Formula; Space group; System; Functional; Result
Ca3YSe4; Cmmm, no. 65; (201) facet, terminated by Ca3YSe4 over Ca3YSe4; r2SCAN+rVV10; mean tensile surface stress (τ11 + τ22)/2 1.0 N/m
Mg2PdSi2; P4/mbm, no. 127; -; r2SCAN; V/N 17 Å³ per atom
WAlGe; I4mm, no. 107; -; r2SCAN; "Fermi-level DOS projected onto W 5d orbitals (per eV per W atom) 0.97; Fermi-level DOS projected onto Al 3p orbitals (per eV per Al atom) 0.17; Fermi-level DOS projected onto Ge 4s orbitals (per eV per Ge atom) 0.024; Fermi-level DOS projected onto Ge 4p orbitals (per eV per Ge atom) 0.12"
Ca3TeO4Br2; Amm2, no. 38; -; r2SCAN; "b-axis electron effective mass 0.64 m0; effective mass of electrons along the crystallographic a axis 0.69 m0; effective electron mass in the c direction 4.5 m0"